DFT results

* Sr2Pd3PtBi4 (space group P-4m2): r2SCAN+rVV10 states at Fermi level with spin-orbit coupling 0.46 per eV per atom
* As2 Sb1 Sc6 Se3 (space group #12): DFT (r2SCAN) states at Fermi level with spin-orbit coupling 0.41 per eV per atom
* Al13 Au9 Sr4 (space group #187): DFT (r2SCAN) states at Fermi level with spin-orbit coupling 0.34 per eV per atom
* Li2 S4 Sc1 U1 (space group #10): DFT (r2SCAN) states at Fermi level with spin-orbit coupling 0.13 per eV per atom
* CaNi4Bi12 (space group Im-3): r2SCAN+rVV10 states at Fermi level with spin-orbit coupling 0.56 per eV per atom
* Cu1 Hf1 In1 Zr1 (space group #99): DFT (r2SCAN) states at Fermi level with spin-orbit coupling 0.61 per eV per atom
* B4 Fe2 Ir2 Rh1 Y2 (space group #69): DFT (r2SCAN) states at Fermi level with spin-orbit coupling 0.39 per eV per atom, cohesive energy with spin-orbit coupling 6.07 eV/atom
* Zr3Rh2IrGa3 (space group P-62m): DFT (r2SCAN) states at Fermi level with spin-orbit coupling 0.52 per eV per atom
* Cu1 Hf1 P1 Si1 (space group #129): DFT (r2SCAN) states at Fermi level with spin-orbit coupling 0.14 per eV per atom, cohesive energy with spin-orbit coupling 5.19 eV/atom
* Sr8PtAu2N (space group P2/m): DFT (r2SCAN) states at Fermi level with spin-orbit coupling 0.52 per eV per atom
* Hg1 Pd2 Rb2 (space group #166): r2SCAN+rVV10 states at Fermi level with spin-orbit coupling 0.43 per eV per atom
* Au1 Ba4 Pd3 (space group #25): DFT (r2SCAN) states at Fermi level with spin-orbit coupling 0.42 per eV per atom
* YCo2SnC (space group Cmcm): DFT (r2SCAN) states at Fermi level with spin-orbit coupling 0.45 per eV per atom
* La2 Ni3 Os1 Si4 (space group #115): DFT (r2SCAN) states at Fermi level with spin-orbit coupling 0.37 per eV per atom, cohesive energy with spin-orbit coupling 5.56 eV/atom
* Y6As2TeSe3 (space group C2/m): r2SCAN+rVV10 states at Fermi level with spin-orbit coupling 0.33 per eV per atom
* Mo4 Ta1 Ti1 (space group #65): DFT (r2SCAN) states at Fermi level with spin-orbit coupling 0.53 per eV per atom